DFT results

Crystal & Symmetry & System & Functional & Remark & Result \\
\hline
Ti$_2$ZnAl & P4/mmm & - & r²SCAN & - & magnetization 0.36 T; spin polarisation P(E$_F$) 29 % \\
Ca$_2$RuZnN & P4/mmm & - & r²SCAN & - & electric field gradient V$_{zz}$ at Ca -4.32 ×10²¹ V/m²; EFG asymmetry parameter η at the Ca site 0.64; magnitude of the Ca quadrupole coupling constant 4.26 MHz; frequency of the uppermost Ca NQR line 0.874 MHz; electric field gradient V$_{zz}$ at Ru -19.9 ×10²¹ V/m²; EFG asymmetry parameter η at the Ru site 0.00 \\
KAgCdS$_2$ & P2/c & - & r2SCAN+rVV10 & - & E$_f$ -0.79 eV/atom \\
zinc-blende SiGe & - & B$_\text{Si}$–V$_\text{Ge}$ complex, ordered alloy & r²SCAN & B_Si–v_Ge(0) can rearrange into a lower defect; B_Si–v_Ge(-1) can rearrange into a lower defect & ε(0/-) − E$_v$ 0.28 eV \\
Sr$_2$SnGe$_2$ & Cmmm & - & r²SCAN & - & hyperbolic window width 0.00 eV; absorptive part ε$_2$ of the interband dielectric function averaged from 800 to 2500 nm 22 \\
Sc3ZrGe2C2 & P3m1 & - & r²SCAN & - & Re ε$_r$ at 633 nm wavelength 0.33; imaginary permittivity ε″ at 633 nm 20 \\
Na2SrCaSb2 & P-4m2 & 1 + 1 superlattice & QSGW & - & calculated E$_{gap}$ 2.72 eV \\
Ba$_2$GdO$_3$Br & P4/nmm & - & r²SCAN & - & nearest-neighbour bond length d(Gd–O) 2.18 Å; nearest-neighbour bond length d(Ba–O) 2.47 Å; nearest-neighbour bond length d(Gd–Br) 3.25 Å \\
Rb$_4$AgCd$_3$F$_{12}$ & Im$\bar{3}$m & - & HSE & - & max abs(m) in Ag atomic spheres 0.63 Bohr magnetons; max abs(m) in F atomic spheres 0.10 Bohr magnetons \\
ScCo2Ni4 & I4/mmm & - & r²SCAN & - & σ$_{abs}$/V for a small spherical nanoparticle in water at λ = 400–700 nm 12 μm²/μm³; σ$_{abs}$/V for a small spherical nanoparticle in water at λ = 700–1350 nm 4.0 μm²/μm³ \\
BaZnO$_2$ & P3$_1$21 & -2.4% strain applied along the [0001] axis & r²SCAN & - & average transverse strain 0.784 % \\
Zr$_4$CuZn & P4/mmm & - & GGA-PBEsol & - & wavenumber of the lowest-lying optical phonon at the Brillouin zone centre (negative if imaginary) 82.54 cm^-1 \\
AgBiZnO$_4$ & Imma & - & HSE & - & calculated E$_g$^dir 0.48 eV; calculated fundamental gap including spin–orbit effects 0.37 eV; calculated smallest direct gap including spin–orbit coupling (SOC) 0.43 eV \\
CdI2-type CoBr$_2$ & - & - & r2SCANh & - & elastic modulus C$_{33}$ 12.1 GPa; elastic modulus C$_{44}$ 3.2 GPa; elastic modulus C$_{66}$ 22.5 GPa \\
CsRb$_2$K(TeO$_3$)$_2$ & P321 & - & HSE & - & calculated E$_{gap}$ 4.65 eV \\
RbAuH$_2$S$_2$ & Pm & - & SevenNet-l3i5+D3(BJ) (machine-learned potential) & doubtful: it relaxed to a cell whose proportions differ from the given one's by over 8% & wavenumber of the lowest-lying optical phonon at the Brillouin zone centre (negative if imaginary) 36.69 cm^-1 \\